First-principles data

We ran PBEsol+D3(BJ) on the neutral N vacancy (site 4 of 8) in monoclinic ordered Sn0.5Si2.5N4 (Pm, no. 6) (28-atom simulation cell, with respect to the elemental phases) (remark: doubtful: it includes the strain energy of another functional's geometry) and found that its formation energy is 3.19 eV.
When the neutral Mo vacancy in orthorhombic Mo1 S1 Se1 (Pnma, no. 62) (24-atom simulation cell, with respect to the elemental phases) is calculated with r2SCAN+D3(BJ)-ATM (remark: doubtful: it includes the strain energy of another functional's geometry), the formation energy is 5.75 eV.